DFT (r2SCAN) gives S_O in non-crystalline InGaZnO₄ (site average) (remark: the same calculation in HSE06 failed its lab check; a learned potential made the glass; only 1 of 6 sites gave a value) an E(−1/0) - E$_{VBM}$ of 2.65 eV. DFT (r2SCAN) predicts that the Al3 Nb2 Pd1(21$\bar{3}$0) surface (P6$_3$/mmc, #194) has a work function of 4.28 eV. r2SCAN+rVV10 predicts that Na3TmCl6 (R-3) has a m$_h$ (∥ ab) of 7.0 m_0 and a hole effective mass along c of 5.2 m_0. DFT (r2SCAN) predicts that ZnSnWO6 (P-31c) has a K$_0$ of 201 GPa. DFT (r2SCAN) gives Si4 Ti1 W1 Zr2 (Pm, #6) a volume per atom of 15.9 Å3/atom. DFT (r2SCAN) predicts that YRh on Ge(111) has an interface energy of -0.18 J m-2. r2SCAN+rVV10 gives Cs2NaEuBr6 (Fm-3m) a spacing between the uppermost valence band and the next one of like spin of 0.00 eV. DFT (LDA) predicts that Bi incorporated on the Se sublattice (site 2 of 4) in Mo3 Se4 Te4 Ti1 (P3m1, #156) (1 out of 12) (remark: doubtful: it includes the strain energy of another functional's geometry) has a substitutional energy of 1.68 eV. DFT (r2SCAN) gives Ge1 Pt1 Sc1 (P6$_3$mc, #186) a D(E$_F$) with spin-orbit interaction of 0.52 per eV per atom. hybrid DFT (HSE06) gives Pt2 Si6 Ti1 (P$\bar{3}$m1, #164) (remark: doubtful: it includes the strain energy of another functional's geometry) an enthalpy of formation of -0.39 eV atom⁻¹. r2SCAN+rVV10 gives In1 Po2 Y1 (R$\bar{3}$m, #166) a Po 6p orbital occupancy per atom of 4.5 and an occupied Po 6p band centre relative to E$_F$ of -3.42 eV. DFT (r2SCAN) predicts that Cs2 H6 Mn1 (P6$_3$mc, #186) has a calculated bandgap energy of 3.58 eV. DFT (r2SCAN) gives D023 titanium trialuminide (I4/mmm, #139) a worst-axis ρ$_{0λ}$ of 29.1 ×10⁻¹⁶ Ω m². HSE06+SOC gives the Zn$_{0.5}$Cd$_{0.25}$Mg$_{0.25}$S$_{0.6875}$Se$_{0.3125}$–Zn$_{0.875}$Mg$_{0.125}$S$_{0.125}$Se$_{0.875}$ heterointerface on ZnSe(001) a conduction-band offset (second layer minus the first layer) of 0.111 eV, a valence-band offset (first layer minus the second layer) of -0.393 eV, a calculated E$_g$(first layer) of 2.780 eV and a calculated E$_g$(second layer) of 2.498 eV. DFT (r2SCAN) gives Ni1 O4 Sr3 (R$\bar{3}$c, #167) a magnetic moment per atom of 0.25 Bohr magnetons per atom. r2SCAN shifted to the HSE06 gap predicts that Rb3NiH5 (P4/mbm) has a n$_∞$ of 1.70, an optical dielectric constant of 2.88, a real part of the complex refractive index at 589 nm of 1.75, a zero-frequency electronic birefringence Δn(0) of 0.004, an optical birefringence at 589 nm of 0.009 and a reciprocal dispersive power of 17. r2SCAN+rVV10 predicts that As1 Ca1 La1 Te1 (R3m, #160) has a Ca phonon band center of 162 cm^-1, a La phonon band center of 108 cm^-1, an As phonon band center of 141 cm^-1 and a Te phonon band center of 96 cm^-1. DFT (r2SCAN) gives a self-trapped hole (STH) in In1 Mg2 N4 P1 (Pmn2$_1$, #31) a polaron binding energy of 0.11 eV, a level energy relative to the VBM (E − E$_{VBM}$) of 0.57 eV and a lattice deformation energy of 0.46 eV. r2SCAN+rVV10 predicts that a perovskite CaSnO$_3$(010)/SrTiO$_3$(100) stack has a work of separation of 2.99 J m-2, a closest approach of atoms across the junction of 1.93 Å and an interface dipole of -1.87 eV. r2SCAN+rVV10 gives Ti2V2Co (I4/mmm) a volume per atom of 13.8 Å3/atom. vdW-DF2 gives Ga1 Mg3 N1 (Pm$\bar{3}$m, #221) (remark: without LO-TO splitting) a top zone-centre optical mode of 453 cm^-1. DFT (r2SCAN) gives the In6 Ir1 Sr1(001) surface (Pmma, #51) (outermost layer half a plane of In, subsurface In) a work function of 4.22 eV. WC gives B2 Ca1 S6 Si1 (P1, #1) (remark: doubtful: it includes the strain energy of another functional's geometry) an enthalpy of formation of -0.85 eV atom⁻¹. DFT (r2SCAN) predicts that Ba1 Bi1 C2 O6 (C2/c, #15) has a D(E$_F$) with spin-orbit interaction of 0.02 per eV per atom.